DFT results

## KGeI₃ (Cc)
r2SCAN+rVV10 results
k²_max (thickness-shear mode): 31.0 %
maximum effective transverse piezoelectric coefficient e31,f: 0.91 C m⁻²
largest ratio of the squared effective piezoelectric coefficient e31,f to the absolute permittivity: 5.7 GPa

## Cs₃Pb₂F₇ (Pc)
r2SCAN results
k²_max (thickness-shear mode): 23.0 %
maximum effective transverse piezoelectric coefficient e31,f: 0.60 C m⁻²
largest ratio of the squared effective piezoelectric coefficient e31,f to the absolute permittivity: 3.1 GPa

## NaAlSiS₄ (I4̄)
LDA results
k²_max (thickness-shear mode): 18.7 %
maximum effective transverse piezoelectric coefficient e31,f: 0.78 C m⁻²
largest ratio of the squared effective piezoelectric coefficient e31,f to the absolute permittivity: 7.5 GPa

## AsF₃ (Pna2₁)
r2SCAN results
k²_max (thickness-shear mode): 9.1 %

## Na₂ZnGeS₄ (C2)
PBEsol results
k²_max (thickness-shear mode): 16.6 %
maximum effective transverse piezoelectric coefficient e31,f: 0.83 C m⁻²
largest ratio of the squared effective piezoelectric coefficient e31,f to the absolute permittivity: 7.2 GPa